Computed values

r2SCAN+U fit to orders, mean field run on NiLa2O4 (space group Cmce), transition: Néel finished: Néel temperature in the mean-field approximation from a fit to the energies of magnetic configurations = 447 K